Calculated properties

- wurtzite CdO, electrons as charge carriers: r2SCAN with spin–orbit coupling (remark: The undoped crystal's own electrons and holes change the coefficient by 10 μV/K or more up to 10¹⁸ per cm³ at 600 K and up to 10¹⁹ at 900 K, and the second set's often at heavier doping and lower temperature too. Those values hang on the gap, and on giving electrons and holes the same relaxation time. r2SCAN usually makes a gap too narrow. HSE06 gives these bands a gap of 1.10 eV) S at carrier concentration 1e+18 cm⁻³ and T = 600 K -136 μV/K, S at carrier concentration 1e+19 cm⁻³ and T = 600 K -113 μV/K
- I-42d ZnSnAs2(101) on P42/mnm MgF2(110): r2SCAN+rVV10 with HSE06 band edges valence band offset ΔEv (positive if lower in MgF2) 6.27 eV, conduction band offset ΔEc (positive if lower in MgF2) -2.72 eV
- Au2Al2Bi (I4/mmm): r2SCAN meta-GGA average Bader volume per Au atom 29.6 Å3, average Bader volume per Al atom 7.6 Å3, average Bader volume per Bi atom 26.0 Å3
- alpha-Al2O3, (Zn_Al–Ca_Al) defect complex: PBE0 (remark: the host may rearrange around Ca_Al–Zn_Al(+1)) (+/0) defect level above the top of the valence band 1.26 eV
- CaHBr (P4/nmm): r2SCAN+rVV10 average self-force constant of Ca 91 N/m, average self-force constant of H 54 N/m, average self-force constant of Br 56 N/m
- (001) KW4N5 surface (P4/mmm): r2SCAN+rVV10 surface formation energy 0.77 J/m^2
- Ca5YMg6 (Immm): r2SCAN meta-GGA plasma energy ħω_p 4.27 eV, rms band velocity at the Fermi level 5.31 ×10⁵ m/s, bulk resistivity × electron mean free path 15.3 ×10⁻¹⁶ Ω m², minimum plasma energy ħω_p 3.97 eV, Drude plasma energy (maximum over directions) 4.50 eV, product of bulk resistivity and mean free path (ρ0λ) along the optimal axis 14.2 ×10⁻¹⁶ Ω m²
- C13H15ClN2O4 (P-1): HSE06 hybrid DFT theoretical minimum vertical gap between the valence and conduction bands 2.60 eV, theoretical Eg^SOC 2.54 eV
- Mo4RhB4 (Pmmm): r2SCAN meta-GGA magnetic moment per atom 0.00 Bohr magnetons per atom
- La6Rh3P (P21/m): r2SCAN meta-GGA main component Vzz of the EFG tensor at P 1.46 ×10²¹ V/m², EFG asymmetry (P) 0.02
- (010) VSe4 surface (C2/c), Se termination above 2 Se: r2SCAN+rVV10 outward relaxation of surface Se atoms relative to the slab center 0.01 Å
- PoSeS (P21/m): r2SCAN shifted to the HSE06 gap with spin–orbit coupling theoretical absorption onset relative to the band gap 0.31 eV, direct absorption onset at α = 10 μm⁻¹ 1.15 eV, direct optical absorption coefficient α at λ = 589 nm 50 per μm, ideal solar cell efficiency η (thickness L = 0.5 μm, direct absorption) 7.1 %
- Y5Ir4Cu (P4/mmm): r2SCAN meta-GGA unscreened Drude plasma frequency ħω_p 3.76 eV, position of the lowest plasmon resonance 11.20 eV, localized surface plasmon resonance quality factor −ε1/ε2 at 633 nm 0.98, αs (opaque sample) 37 %, daylight transmittance of a 10 nm film 47 %, spectral extent of optical hyperbolicity 0.00 eV
- CdB2O2(OH)4 (C2/c): r2SCAN meta-GGA main component Vzz of the EFG tensor at Cd -6.20 ×10²¹ V/m², EFG asymmetry (Cd) 0.44, main component Vzz of the EFG tensor at B 0.32 ×10²¹ V/m², EFG asymmetry (B) 0.24, magnitude of CQ(B) 0.315 MHz, B NQR frequency ν_NQR (highest line) 0.159 MHz
- Cu2ThTi2O7 (Cmcm), elements: metals: HSE06 hybrid DFT minimum site-exchange energy of two unlike atoms 2.98 eV
- Ba3Ag3In8 (C2/m): r2SCAN meta-GGA Ba 5d PDOS at EF (states/eV/Ba atom) 0.56, Ag 4d PDOS at EF (states/eV/Ag atom) 0.062, In 5s PDOS at EF (states/eV/In atom) 0.069, In 5p PDOS at EF (states/eV/In atom) 0.49